| Crystal | Symmetry | Functional | CIE L* | a* (CIELAB colour) | Yellowness (b*) | Chroma C* |
|---|---|---|---|---|---|---|
| Li2PaPd5 | I4/mmm | DFT-r2SCAN | 76 | -1 | -1 | 1 |
| Mn₂AlO₆ | P3̄1m, trigonal | r²SCAN+U | 53 | -5 | -5 | 7 |
| Y₂Pd₅Cu₅ | Pmmm, orthorhombic | DFT-r2SCAN | 81 | 1 | 4 | 4 |
| YSc₂Al₂ | P4/mbm, tetragonal | DFT-r2SCAN | 73 | 4 | 7 | 8 |
| VW₄Mo | C2/m, monoclinic | DFT-r2SCAN | 79 | 2 | 2 | 3 |
| Ti₄PdZn₅ | P4/mmm, tetragonal | DFT-r2SCAN | 78 | 1 | 4 | 5 |
| Ca₄RuZn | C2/c, monoclinic | DFT-r2SCAN | 83 | -1 | 8 | 8 |
| ordered In₀.₄Ga₀.₆ | Fdd2, orthorhombic | DFT-r2SCAN | 94 | 0.00 | 0.00 | 0.00 |
| BaSr₃Au₃ | Cmcm, orthorhombic | DFT-r2SCAN | 82 | 2 | -2 | 3 |
| Ca₂Pt₉Ga₆ | P6/mmm, hexagonal | DFT-r2SCAN | 85 | 0.00 | 4 | 4 |
| SrYAuSi3 | Fmmm | DFT-r2SCAN | 74 | -4 | 4 | 6 |
| La₂CoRhN | P4/mmm, tetragonal | DFT-r2SCAN | 78 | 0.00 | 3 | 3 |
| Ti₆RhC₄ | Cmcm, orthorhombic | DFT-r2SCAN | 75 | -1 | 0.00 | 1 |
| MgZrTi₂N | P4/mmm, tetragonal | DFT-r2SCAN | 77 | -2 | 2 | 3 |
| ZnNiTe | R3m, rhombohedral | r²SCAN+rVV10 | 72 | -1 | 17 | 17 |
| CoNiZnGe | F4̄3m, cubic | DFT-r2SCAN | 73 | -1 | -1 | 2 |
| Y₃Ni₄Ge₄ | Immm, orthorhombic | DFT-r2SCAN | 74 | 3 | 16 | 16 |
| Ba₂CaAuO₆ | Fm3̄m, cubic | DFT-r2SCAN | 45 | -4 | -6 | 7 |
| WFeP₈ | P3̄1c, trigonal | DFT-r2SCAN | 73 | 2 | -2 | 2 |
| MgMn₂AlGe₂ | P4mm, tetragonal | DFT-r2SCAN | 78 | -2 | 4 | 4 |
| NdNi₂Bi₂ | P4/nmm, tetragonal | DFT-r2SCAN | 77 | 0.00 | 10 | 10 |
| Y₆RhS₅ | C2/m, monoclinic | DFT-r2SCAN | 67 | 11 | 6 | 13 |
| La2PtZn | Amm2 | DFT-r2SCAN | 77 | 5 | 13 | 14 |
| SrCa₂Pd | Cmcm, orthorhombic | DFT-r2SCAN | 84 | -2 | 16 | 16 |
| Y3AsSe2 | Immm | DFT-r2SCAN | 40 | 22 | -15 | 26 |
| Zr₄InSnC₂ | P6̄m2, hexagonal | DFT-r2SCAN | 75 | -1 | 3 | 3 |
| TaPd₄In | C2/m, monoclinic | DFT-r2SCAN | 78 | 0.00 | 2 | 2 |
| Pt₉In₂Sn | P4/mmm, tetragonal | DFT-r2SCAN | 85 | -5 | 5 | 7 |
| YCu₉Ga₂ | I4₁/amd, tetragonal | DFT-r2SCAN | 83 | 4 | 7 | 8 |
| Sr₂Ca₂Zn | I4/mmm, tetragonal | DFT-r2SCAN | 87 | -4 | 22 | 22 |
| La₂Pt₈As | Amm2, orthorhombic | DFT-r2SCAN | 80 | 2 | 4 | 5 |
| LaY₃Bi₄ | Cmmm, orthorhombic | r²SCAN+rVV10 | 70 | 0.00 | 0.00 | 1 |